DFT results

SrAg2Si2 (I4/mmm, #139) by PBE => volume of the conventional unit cell 205.3 Å³, number of formula units Z 2
Rh2In3 (P-3m1, #164) by PBEsol => unit cell volume (5 atoms) 94.34 Å³, volume per atom 18.87 Å³
KEuF4 (Pnma, #62) by r²SCAN => cell volume V 348.2 Å³, number of formula units Z 4
CaMg28HgCr2O32 (Fmmm, #69) by HSE06 => volume of the conventional unit cell (Z = 4) 2496 Å³
NbWS4 (Cm, #8) by GFN1-xTB (tight binding) => volume of the conventional unit cell 195.7 Å³, number of atoms in the cell 12, volume per atom 16.30 Å³
PbHfO3 (I4/m) by PBEsol => volume of the conventional unit cell 663.1 Å³, number of formula units Z 8
TiTa11WSi3B14 (Pmmn, #59) by PBEsol => conventional cell volume 653.4 Å³, number of atoms in the cell 60
NiCr3O6 (P-1) by r2SCAN+U => unit-cell volume 193.6 Å³, number of atoms in the cell 20
Ti3InB (Pm-3m, #221) by LAK => unit-cell volume 82.99 Å³, number of atoms in the cell 5, volume per atom 16.60 Å³
Y2O3 (R-3c, #167) by r²SCAN => unit cell volume (hexagonal axes, Z = 6) 436.8 Å³, volume per atom 14.56 Å³
Cs2Zn3Te2S2 (Ima2, #46) by r²SCAN => cell volume 1116 Å³, number of atoms in the cell 36
Ni2PBr (P-4m2) by PBE => volume of the conventional unit cell 70.91 Å³, number of atoms in the cell 4, volume per atom 17.73 Å³